r²SCAN run on Ir-Ag-Rh compound Ir8Ag5Rh (Amm2) finished: unit cell volume = 428.1 Å³, number of formula units Z = 2, volume per atom = 15.29 Å³
SevenNet-0 (machine-learned potential) run on Y2O3 (yttrium oxide) (Pbcn) finished: unit cell volume (20 atoms) = 289.7 Å³
r2SCAN+U+rVV10 run on Cs3Tl3CrBr8 (cesium thallium chromium bromide) (C2/m) finished: unit cell volume = 1246 Å³, number of formula units Z = 2
revPBE run on CdCl2-type nickel chloride (R-3m) (remark: it relaxed far from the starting structure) finished: unit cell volume (hexagonal axes, 9 atoms) = 257.4 Å³, volume per atom = 28.60 Å³
HSE06 run on K2Na2SiO4 (C2/m) finished: unit cell volume = 244.7 Å³, number of atoms in the cell = 18
HISS run on TlHfS2Cl (P2_1/m) finished: unit cell volume (10 atoms) = 268.5 Å³
HSE06 run on Hf-Fe-Pd compound HfFe2Pd9 (P-3m1) (remark: not the ground state) finished: unit cell volume = 180.0 Å³, number of atoms in the cell = 12, volume per atom = 15.00 Å³
r2SCAN+rVV10 run on Cs8P2S (Immm) finished: unit cell volume = 893.4 Å³, number of formula units Z = 2